Simulation summary

formula; symmetry; system; functional; remark; result
Pnma GeS(001) on R-3m SrZrN2(10-14); -; -; r2SCAN+rVV10 with HSE06 band edges; -; "valence band offset (GeS relative to SrZrN2) 0.21 eV; conduction band offset (GeS relative to SrZrN2) 0.75 eV"
SrCP2; R-3m; -; PET-OMAD-S (machine-learned potential); -; lowest zone-center optical phonon frequency (negative if imaginary) 95.40 cm-1
Ag4Cu2F9 (silver copper fluoride); C2/c; -; r2SCAN+U; -; formation enthalpy -1.44 eV/atom
MgCd2Se3; Cmc21; -; PET-OMAD-S (machine-learned potential); -; lowest zone-center optical phonon frequency (negative if imaginary) 32.94 cm-1
Ni(111)/TiN(001) (rock salt type) interface; -; -; r2SCAN+rVV10; -; "work of separation W_sep 2.78 J m⁻²; metal–substrate work of adhesion Wa (not exceeding 2σ_metal) 2.78 J m⁻²; Young–Dupré contact angle 83 °; interfacial spacing d 2.07 angstrom"
Sr2Si2Se5; P21/c; Si vacancy, site 4e at 0.49 0.02 0.69, in the growth that favours it most; r2SCAN+rVV10 with HSE06 band edges; further charges may be stable; formation energy with the Fermi level at midgap 2.02 eV
Ti2VMoN2; Imm2; -3% uniaxial strain along [001]; GGA-PBEsol; -; "density of states within about 0.2 eV of the Fermi energy 0.761 states/eV per atom; energy relative to the unstrained structure 6.820 meV/atom; uniaxial tensile stress (negative in compression) -5.955 GPa"
TaNb2; I4/mmm; -; MACE-MPA-0 (machine-learned potential); -; mean atomic volume 18.3 Å³ per atom
CdZnS2 (cadmium zinc sulfide); P-4m2; -; HSE; -; "calculated Eg^dir 2.52 eV; calculated band gap including spin-orbit coupling 2.49 eV; theoretical density 4.45 g/cm³; ΔE vs. competing phases 18 meV/atom"
Ca2Zn4AlGe3 (calcium zinc aluminum germanide); P-4m2; -; r²SCAN; -; "reflectivity at 450 nm 58 %; reflectivity at 550 nm 50 %; reflectivity at 633 nm 49 %; reflectivity at 650 nm 48 %"
P-4m2 CdZnTe2(100) [zincblende (110)] on P-4m2 HgCdTe2(100) [zincblende (110)], fit 3; -; -; r2SCAN+rVV10 with dielectric-dependent hybrid r2SCAN band edges; not checked against measurements; "valence band offset (CdZnTe2 relative to HgCdTe2) -0.22 eV; conduction band offset (CdZnTe2 relative to HgCdTe2) 1.09 eV"
Mg-Co-Al compound Mg2CoAl3; P63/mmc; Mg_Co[0] defect, 36-atom cell; r²SCAN; -; "average nearest-neighbor outward relaxation at the defect site 0.186 angstrom; maximum atomic displacement in the host lattice 0.205 angstrom"